Simulation summary

Compound	Space group	Case	experiment	Theory	Remark	Result
YAg6Zn6	Immm	-	-	DFT (r2SCAN)	-	single-crystal elastic constant C11 154 GPa; single-crystal elastic constant C12 74.1 GPa; single-crystal elastic constant C13 66.3 GPa; single-crystal elastic constant C22 156 GPa; single-crystal elastic constant C23 66.4 GPa; single-crystal elastic constant C33 175 GPa
P-3m1 ZrS2(0001) on I4/mcm SrS2(100)	-	-	-	r2SCAN+rVV10	-	interfacial work of separation 0.466 J/m^2; shortest interfacial contact distance 2.84 Å; interface dipole barrier 0.651 eV
Mg2NiAg	Fm-3m	(1 1 0)-oriented surface, 6.7 Å slab	-	hybrid DFT (HSE06)	-	density of states within about 0.2 eV of the Fermi energy 0.364 states/eV per atom
1T-PtSe2	P-3m1	-	PtSe2 (1T, P-3m1): band gap = 0.62 eV (film, bilayer, scanning tunneling spectroscopy)	r2SCAN+D4	-	calculated band gap 0.0 eV
a-(B2O3)0.65(Al2O3)0.35	-	-	-	r2SCAN+rVV10	a learned potential made the glass	harmonic specific heat at 100 K 0.304 J/(g K); harmonic specific heat at 150 K 0.467 J/(g K); harmonic specific heat at 200 K 0.614 J/(g K); harmonic specific heat at 250 K 0.742 J/(g K); harmonic specific heat at 300 K 0.851 J/(g K); harmonic specific heat at 400 K 1.02 J/(g K)
Sr3Ga2Sb4	C2/c	T/K = 600	-	r2SCAN+rVV10	-	50% quantile of the κ_L-weighted phonon frequency distribution for a 100 nm grain size 34 cm^-1; 90% quantile of the κ_L-weighted phonon frequency distribution for a 100 nm grain size 100 cm^-1
KLi2CeBr6	R3	-	-	r2SCAN+U	-	calculated band gap 2.1 eV
film of P63/mmc Ta4AlC3(0001) on Ima2 Ca2Ga2O5(110)	-	-	-	r2SCAN+rVV10	this method failed a lab check: work of separation	interfacial work of separation 1.80 J/m^2
PtInSi2	P2/m	-	-	DFT (r2SCAN)	-	calculated band gap 0.0 eV
NbCr4Ga	F-43m	-	-	DFT (r2SCAN)	-	shortest Cr–Cr bond length 2.38 Å; d_NN(Cr–Ga) 2.81 Å; d_NN(Nb–Cr) 2.82 Å
Rb2PtI5	Cmmm	-	-	r2SCAN+rVV10	-	main component V_zz of the EFG tensor at Rb 2.66 ×10²¹ V/m²; η_Q(Rb) 0.28; absolute value of eQV_zz/h at the rubidium nucleus 8.60 MHz; highest pure quadrupole resonance frequency of rubidium 4.36 MHz
a-Hf0.68Zr0.17Al0.1Si0.05O1.418N0.355	-	-	-	r2SCAN+rVV10	a learned potential made the glass; this method failed its lab check; its conductivities tend to be low	vibrational thermal conductivity at 600 K in the Allen–Feldman model 0.972 W/(m·K)
HoAl3(BO3)4	R32	Mg on Al's site	-	r2SCAN with HSE06 band edges	further charges may be stable; 4f levels left out	(0/-) thermodynamic transition level above the valence band edge 1.75 eV; (0/-) thermodynamic transition level below the conduction band edge 5.78 eV
Ta3As2	I4/mmm	-	-	r2SCAN+rVV10	-	spectral width of the hyperbolic region 0.00 eV; chroma C* 2; CIELAB L* 78; CIELAB a* -1; CIE b* 2; minimum plasma energy over polarizations 3.37 eV
IrRh3	Pmmm	-	-	DFT-PBEsol	-	density of states within about 0.2 eV of the Fermi energy 1.191 states/eV per atom; average Fermi velocity 4.433 10⁵ m/s; directionally averaged bare plasma frequency 9.002 eV; direction-averaged resistivity scaling figure of merit (ρ_0λ) 3.928 10⁻¹⁶ Ω m²
SrNiP2O7	P21/c	at 600 K	-	r2SCAN+U	-	phonon thermal conductivity in the a direction inside one 100 nm grain 1.4 W/(m·K); single-grain lattice thermal conductivity κ_l (b axis, 100 nm grain) 1.5 W/(m·K); intragranular κ_lat along the c axis (grain size 100 nm) 1.3 W/(m·K)
In4As3PS4	Cm	-	-	sX-LDA	-	calculated band gap 0.0 eV
Cs3PuO4(OH)2·3H2O	C2/c	-	-	DFT (r2SCAN)	-	largest phonon frequency in the Brillouin zone 3719 cm^-1; ω_LO,max at Γ 3719 cm^-1; phonon band centre 802 cm^-1; Debye characteristic temperature from the first moment of the phonon spectrum 1538 K; max. phononic bandgap width 1242 cm^-1; energy of zero-point lattice vibrations 149.1 meV atom⁻¹
Mg4In4Sn	I4/mmm	-	-	DFT-PBEsol	-	density of states within about 0.2 eV of the Fermi energy 0.441 states/eV per atom; single-crystal elastic constant C11 48.51 GPa; single-crystal elastic constant C12 49.01 GPa; single-crystal elastic constant C13 38.49 GPa; single-crystal elastic constant C33 58.05 GPa; single-crystal elastic constant C44 11.50 GPa
AuIrS2	R-3m	-	-	DFT-PBEsol	-	single-crystal elastic constant C13 108.7 GPa; single-crystal elastic constant C33 341.7 GPa; single-crystal elastic constant C44 20.83 GPa; VRH Poisson's ratio 0.368; polycrystalline longitudinal sound velocity 4.328 km s⁻¹; speed of sound (shear waves, polycrystal) 1.975 km s⁻¹
TaV5Mo6	Immm	-	-	DFT (r2SCAN)	-	formation enthalpy -0.1 eV/atom
TiNbRh2Cu	Ama2	-	-	MACE-MPA-0 (machine-learned potential)	-	lowest q = 0 optical phonon frequency ν_opt (minus sign if imaginary) -40.20 cm^-1
Zn11In	I41/amd	-	-	DFT (r2SCAN)	-	shortest Zn–Zn bond length 2.54 Å; d_NN(Zn–In) 3.25 Å
film of Fm-3m sodium oxide (111) on P63/mmc Al5C3N(0001)	-	-	-	r2SCAN+rVV10	-	interfacial work of separation 0.54 J/m^2; shortest interfacial contact distance 1.89 Å; interface dipole barrier -2.51 eV